## tetragonal intermetallic ZrTiZnGa (I-4m2, no. 119)
r2SCAN meta-GGA results
V/N: 16.9 Å³ per atom

## monoclinic strontium lutetium bismuth oxide Sr2LuBiO6 (C2/m, no. 12)
DFT (PBEsol) results
V/N: 14.5 Å³ per atom

## orthorhombic intermetallic LaMg4Ga2 (Cmmm, no. 65)
r2SCAN meta-GGA results
main component Vzz of the EFG tensor at La: 6.22 ×10²¹ V/m²
La-site field-gradient asymmetry parameter: 0.06
modulus of the lanthanum nuclear quadrupole coupling e²Qq/h: 31.0 MHz
maximum lanthanum nuclear quadrupole resonance (NQR) frequency: 6.63 MHz
main component Vzz of the EFG tensor at Ga: 2.55 ×10²¹ V/m²
Ga-site field-gradient asymmetry parameter: 0.28

## tetragonal strontium copper oxide Sr5Cu2O8 (I4/mmm, no. 139)
r2SCAN shifted to the HSE06 gap results
refractive index extrapolated to infinite wavelength: 2.11
ion-clamped dielectric constant: 4.44
index of refraction n for 589 nm light: 2.25
birefringence in the long-wavelength limit: 0.376
589 nm birefringence: 0.526
direct absorption edge (α = 1 μm⁻¹): 2.82 eV

## Cu3Cr9Se16 (R3m)
r2SCAN meta-GGA results
saturation magnetization: 0.52 T
spin polarization at the Fermi level: 61 %

## orthorhombic GdIO4 (Pca2_1, no. 29)
r2SCAN+rVV10 results
formation energy relative to the convex hull: 0.0 meV atom⁻¹
E_coh: 4.76 eV/atom
mass density: 6.79 g cm⁻³
ΔEf with SOC: -1.894 eV/atom

## ZrSiO4 (I41/amd), F on O's site next to Y on Zr's site
HSE06 hybrid DFT results
metastable acceptor ionization energy (−/0): 6.08 eV
metastable Ec − ε(−/0): 0.38 eV

## monolayer WSe2 on Y(0001)
r2SCAN+rVV10 with HSE06 band edges results
remark: this method failed a lab check: a barrier's change between two contacts, against spectra
n-type barrier height: 0.847 eV
p-type barrier height: 0.903 eV

## TiSnO4 (Cm), Sb on Sn's site, site 2a at 0.68 0 0.65, in the growth that favours it most
r2SCAN with HSE06 band edges results
E_f(q = +1, EF = E_VBM): -3.00 eV
E_f(q = -1, EF = E_VBM): 3.76 eV

## LaPdCd2 (Cmcm), (100) surface, ending in LaPdCd2 over LaPdCd2
r2SCAN meta-GGA results
work function Φ: 3.40 eV

## rhombohedral intermetallic Ca3Mg7Ag2 (R-3m, no. 166)
r2SCAN meta-GGA results
optical reflectivity R at 450 nm: 66 %
optical reflectivity R at 550 nm: 75 %
optical reflectivity R at 633 nm: 84 %
optical reflectivity R at 650 nm: 84 %

## triclinic intermetallic La4CoZn (P-1, no. 2)
r2SCAN meta-GGA results
total magnetic moment per atom: 0.08 μB per atom